Simulation summary

## barium indium aluminum germanide Ba$_2$InAl$_4$Ge$_3$ (P$\bar{4}$m2)
r2SCAN meta-GGA results
absorptive part of the interband relative permittivity at 3 eV: 19
absorptive part of the interband relative permittivity at 5 eV: 5.6